crystal & space group & system & method & remark & result \\
\hline
C16H20Br4CdN6O8 & P-1 & - & r²SCAN+rVV10 & - & C44 9.4 GPa; C55 11.6 GPa; C66 22.5 GPa; C14 1.0 GPa; C15 12.7 GPa; C16 22.0 GPa \\
gallium nitride (10-10)/tantalum hemicarbide interface & - & - & r²SCAN with HSE06 band edges & this method failed its lab check & φBn 0.59 eV; φBp 2.57 eV \\
Ga2 Se1 Si1 & I-42d & +1% biaxial strain in (100), no Poisson relaxation & PBEsol & - & frequency of the lowest Γ-point optical mode (negative values denote imaginary frequencies) 68.66 cm^-1 \\
CaY2O4 & Cmcm & Y vacancy & r²SCAN with HSE06 band edges & further charges may be stable & zero-phonon energy for electron capture at a centre of charge -2 2.84 eV; Franck–Condon relaxation energy on electron trapping by the -2 charge state 1.07 eV; average phonon energy ⟨ħω⟩ for electron trapping at a defect of charge -2 48 meV; lower bound on the electron–phonon coupling strength (Huang–Rhys S) for electron capture at defect charge -2 22.2; classical barrier for electron capture by multiphonon emission at a center of charge -2 0.73 eV; luminescence peak if a centre of charge -2 captures an electron radiatively 1.77 eV \\
Co1 Mg1 Sc3 & P2_1/m & - & r2SCAN & - & formation energy from the elements -0.05 eV per atom \\
Ba4 S1 Te3 & P2/c & - & r²SCAN+rVV10 & - & C11 60.6 GPa; C12 18.4 GPa; C13 26.2 GPa; C22 60.3 GPa; C23 26.2 GPa; C33 52.4 GPa \\
Ba2 S6 Ta1 Zr1 & P2_1/c & electrons in the conduction band & HSE06 with spin–orbit coupling & - & Seebeck coefficient α for a doping density of 1e+18/cm³ at room temperature -9 μV/K; Seebeck coefficient α for a doping density of 1e+19/cm³ at room temperature -9 μV/K; Seebeck coefficient α for a doping density of 1e+20/cm³ at room temperature -9 μV/K; Seebeck coefficient α for a doping density of 1e+21/cm³ at room temperature -7 μV/K \\
rhombohedral cesium germanium iodide (11-20) on an orthorhombic ruthenium diphosphide (101) substrate & - & - & r²SCAN+rVV10 & - & interfacial work of separation 0.66 J m⁻²; minimum distance across the interface d_min 2.42 Å; interfacial dipole energy 0.24 eV \\
La5AgPb3 & P63/mcm & - & r2SCAN & - & resistivity × MFP, worst axis 102 ×10⁻¹⁶ Ω m²; transport spin polarization Pt 80 % \\
Bi1 F7 Ge1 & P2_1 & electrons in the conduction band & HSE06 with spin–orbit coupling & - & Seebeck coefficient α for a doping density of 1e+18/cm³ at room temperature -511 μV/K; Seebeck coefficient α for a doping density of 1e+19/cm³ at room temperature -315 μV/K; Seebeck coefficient α for a doping density of 1e+20/cm³ at room temperature -141 μV/K; Seebeck coefficient α for a doping density of 1e+21/cm³ at room temperature -59 μV/K \\
In1 Pd1 & Pm-3m & - & PBEsol & - & VRH Poisson's ratio 0.387; longitudinal wave speed cL in a polycrystal 4.118 km/s; transverse acoustic velocity vT in polycrystalline form 1.767 km/s; Debye temperature derived from elastic moduli 230.6 K \\
Ba2 Cu2 F2 Se1 Te1 & P4mm & - & r2SCAN & - & pressure coefficient of the band gap dE_g/dP -17.8 meV/GPa; theoretical derivative of the band gap with respect to ln V 0.98 eV; theoretical volume deformation potential of the minimum direct band gap 0.98 eV; B 55.0 GPa \\
amorphous La2Si2O7 & - & Zr on La's site & HSE06 & this method failed its lab check; a learned potential made the glass & standard deviation of the thermodynamic transition level ε(+1/0) with respect to the VBM, over sites 0.46 eV; standard deviation of the thermodynamic transition level ε(+1/-1) with respect to the VBM, over sites 0.42 eV \\
Ba1 Mn6 O12 & C2/m & - & r²SCAN+U & - & electric field gradient Vzz at Ba 15.8 ×10²¹ V/m²; η of the EFG at Ba 0.08; magnitude of e²qQ/h at the Ba site 90.4 MHz; position of the highest-frequency peak in the barium NQR spectrum 45.2 MHz \\
4H-SiC (0001)/Hf2Ni interface & - & - & r²SCAN with HSE06 band edges & this method failed its lab check & φBn 1.10 eV; φBp 2.03 eV \\
Ca3Mn(SO4)2(OH)6·3H2O & P6_3/mmc & - & r²SCAN+U & - & root mean square atomic displacement (Ca, ∥ c, 298 K) 0.085 Å; rms thermal displacement of Ca atoms normal to the c axis at 298 K 0.096 Å; root mean square atomic displacement (Mn, ∥ c, 298 K) 0.063 Å; rms thermal displacement of Mn atoms normal to the c axis at 298 K 0.079 Å; root mean square atomic displacement (H, ∥ c, 298 K) 0.157 Å; rms thermal displacement of H atoms normal to the c axis at 298 K 0.178 Å \\
H6 O6 Rb3 Sc1 & R-3c & - & r2SCAN & - & ab-plane effective electron mass 0.56 m₀; electron m* (∥ c) 0.50 m₀ \\
Er1 Ga1 & Cmcm & - & r2SCAN & - & electric field gradient Vzz at Ga 3.25 ×10²¹ V/m²; η of the EFG at Ga 1; magnitude of e²qQ/h at the Ga site 13.5 MHz; position of the highest-frequency peak in the gallium NQR spectrum 7.76 MHz \\
tetragonal AlGaAs2 (100) [zincblende (110)] deposited on tetragonal AlInP2 (100) [zincblende (110)] & - & - & r²SCAN+rVV10 with dielectric-dependent hybrid r²SCAN band edges & not checked against measurements & valence-band offset (AlGaAs2 minus AlInP2) 0.43 eV; conduction-band offset (AlGaAs2 minus AlInP2) -0.09 eV \\
C2 Nb3 P2 V1 & P3m1 & - & r2SCAN & - & lightness in the CIE L*a*b* color space 76; CIE a* 1; b* (CIELAB color) 2; chroma in the CIE L*a*b* colour space 3 \\
Ga1 P1 S1 Zn1 & R3m & - & HSE06 & - & theoretical VBM–CBM gap 2.78 eV \\
La1 Li1 O4 Ti1 & P4/nmm & - & HSE06 & - & theoretical VBM–CBM gap 4.03 eV \\
B2 PrMg (100) on a hexagonal molybdenum diselenide (0001) substrate & - & - & r²SCAN+rVV10 & this method failed a lab check: work of separation & interfacial work of separation 1.32 J m⁻² \\
As1 P1 Si1 Zn1 & I2_12_12_1 & at a temperature of 600 K & r2SCAN & - & a-axis lattice thermal conductivity 9.3 W/m·K; lattice thermal conductivity κl in the b direction 9.0 W/m·K; lattice thermal conductivity κl in the c direction 8.6 W/m·K \\